Computed values

1. tetragonal SnRuSbO6 in P42nm: r²SCAN rms displacement at 298 K (O, c) 0.062 Å, rms displacement at 298 K (O, perpendicular to c) 0.078 Å
2. orthorhombic Tb(SeO3)Cl in Pnma: r²SCAN rms displacement at 298 K (Tb, a) 0.103 Å, rms displacement at 298 K (Tb, b) 0.080 Å, rms displacement at 298 K (Tb, c) 0.085 Å, rms displacement at 298 K (Se, a) 0.099 Å, rms displacement at 298 K (Se, b) 0.098 Å, rms displacement at 298 K (Se, c) 0.101 Å
3. tetragonal Zn2SnSiP4 in I-4: r²SCAN rms displacement at 298 K (P, c) 0.082 Å, rms displacement at 298 K (P, perpendicular to c) 0.082 Å
4. Mg3MnO4 in Pmmm: r2SCAN+U rms displacement at 298 K (O, a) 0.067 Å, rms displacement at 298 K (O, b) 0.067 Å, rms displacement at 298 K (O, c) 0.066 Å
5. orthorhombic NaHgPO4 in Cmcm: r²SCAN rms displacement at 298 K (P, a) 0.081 Å, rms displacement at 298 K (P, b) 0.089 Å, rms displacement at 298 K (P, c) 0.073 Å, rms displacement at 298 K (O, a) 0.117 Å, rms displacement at 298 K (O, b) 0.114 Å, rms displacement at 298 K (O, c) 0.100 Å
6. antipolar orthorhombic ZrO2: r²SCAN rms displacement at 298 K (Zr, a) 0.053 Å, rms displacement at 298 K (Zr, b) 0.055 Å, rms displacement at 298 K (Zr, c) 0.055 Å, rms displacement at 298 K (O, a) 0.075 Å, rms displacement at 298 K (O, b) 0.074 Å, rms displacement at 298 K (O, c) 0.069 Å
7. 2H-AuAlO2 in P63/mmc: r²SCAN rms displacement at 298 K (Au, c) 0.059 Å, rms displacement at 298 K (Au, perpendicular to c) 0.069 Å, rms displacement at 298 K (Al, c) 0.065 Å, rms displacement at 298 K (Al, perpendicular to c) 0.057 Å, rms displacement at 298 K (O, c) 0.063 Å, rms displacement at 298 K (O, perpendicular to c) 0.065 Å
8. monoclinic Li2MnSiO4 in Pc: r2SCAN+U rms displacement at 298 K (Si, a) 0.073 Å, rms displacement at 298 K (Si, b) 0.069 Å, rms displacement at 298 K (Si, c) 0.073 Å, rms displacement at 298 K (O, a) 0.089 Å, rms displacement at 298 K (O, b) 0.086 Å, rms displacement at 298 K (O, c) 0.088 Å
9. monoclinic TlGaI4 in P21/c: r2SCAN+rVV10 rms displacement at 298 K (Tl, a) 0.206 Å, rms displacement at 298 K (Tl, b) 0.244 Å, rms displacement at 298 K (Tl, c) 0.259 Å, rms displacement at 298 K (Ga, a) 0.191 Å, rms displacement at 298 K (Ga, b) 0.178 Å, rms displacement at 298 K (Ga, c) 0.167 Å
10. BaLaMnNbO6 in P1: r2SCAN+U rms displacement at 298 K (O, a) 0.094 Å, rms displacement at 298 K (O, b) 0.096 Å, rms displacement at 298 K (O, c) 0.096 Å
11. rhombohedral Mn6SbO12 in R-3: r2SCAN+U rms displacement at 298 K (Mn, c) 0.078 Å, rms displacement at 298 K (Mn, perpendicular to c) 0.068 Å, rms displacement at 298 K (Sb, c) 0.066 Å, rms displacement at 298 K (Sb, perpendicular to c) 0.057 Å, rms displacement at 298 K (O, c) 0.088 Å, rms displacement at 298 K (O, perpendicular to c) 0.084 Å
12. tetragonal Nb2Co2AlBi in I-42d: r²SCAN rms displacement at 298 K (Nb, c) 0.060 Å, rms displacement at 298 K (Nb, perpendicular to c) 0.061 Å, rms displacement at 298 K (Co, c) 0.063 Å, rms displacement at 298 K (Co, perpendicular to c) 0.062 Å, rms displacement at 298 K (Al, c) 0.067 Å, rms displacement at 298 K (Al, perpendicular to c) 0.072 Å
13. orthorhombic La2CuAlS5 in Cmc21: r²SCAN rms displacement at 298 K (La, a) 0.072 Å, rms displacement at 298 K (La, b) 0.100 Å, rms displacement at 298 K (La, c) 0.086 Å, rms displacement at 298 K (Cu, a) 0.097 Å, rms displacement at 298 K (Cu, b) 0.107 Å, rms displacement at 298 K (Cu, c) 0.175 Å
14. rhombohedral BaSnF6 in R-3: r²SCAN rms displacement at 298 K (Ba, c) 0.098 Å, rms displacement at 298 K (Ba, perpendicular to c) 0.100 Å, rms displacement at 298 K (Sn, c) 0.084 Å, rms displacement at 298 K (Sn, perpendicular to c) 0.090 Å, rms displacement at 298 K (F, c) 0.128 Å, rms displacement at 298 K (F, perpendicular to c) 0.124 Å
15. orthorhombic Cs2PdSb2 in Cmcm: r2SCAN+rVV10 rms displacement at 298 K (Cs, a) 0.187 Å, rms displacement at 298 K (Cs, b) 0.188 Å, rms displacement at 298 K (Cs, c) 0.176 Å, rms displacement at 298 K (Pd, a) 0.229 Å, rms displacement at 298 K (Pd, b) 0.136 Å, rms displacement at 298 K (Pd, c) 0.142 Å
16. FeTeS in Pmn21: r²SCAN rms displacement at 298 K (Fe, a) 0.062 Å, rms displacement at 298 K (Fe, b) 0.056 Å, rms displacement at 298 K (Fe, c) 0.058 Å, rms displacement at 298 K (Te, a) 0.060 Å, rms displacement at 298 K (Te, b) 0.058 Å, rms displacement at 298 K (Te, c) 0.058 Å